Computed values

| Crystal | Symmetry | Theory | Remark | Magnetic moment [μB per formula unit] |
|---|---|---|---|---|
| CuFeS₂ (copper iron sulfide) | F4̄3m, No. 216 | r2SCAN meta-GGA | - | 0.00 |
| chromium palladium copper arsenide (CrPdCuAs) | I4₁/amd, No. 141 | DFT (PBE) | another spin order may be lower | 2.74 |
| Ti₂CO | R3̄m, No. 166 | DFT (PBE) | - | 0.00 |
| Ca-Mg-Au compound Ca₃Mg₄Au₄ | Immm, No. 71 | r2SCAN meta-GGA | - | 0.00 |
| barium hafnium zirconium oxide (Ba₂HfZrO₆) | P4/mmm, No. 123 | r2SCAN meta-GGA | - | 0.00 |
| Cr₂(SO₄)₃ (chromium(III) sulfate) | R3̄, No. 148 | optB88-vdW | in its own antiferromagnetic order | 0.00 |
| ruthenium iron aluminum carbide (RuFe₂AlC) | P4/mmm, No. 123 | optPBE-vdW | another spin order may be lower | 2.97 |
| Ti6N | P-31c | r2SCAN meta-GGA | - | 0.00 |
| nickel copper silicide (Ni₃CuSi₈) | Pm3̄m, No. 221 | r2SCAN meta-GGA | - | 0.00 |
| CoPtAl2 | P21 | DFT-LDA | - | 0.00 |
| Cd(NO₃)Cl | Pc, No. 7 | r²SCAN+rVV10 | - | 0.00 |
| FeB (iron monoboride) | Cmcm, No. 63 | DFT (PBEsol) | - | 1.12 |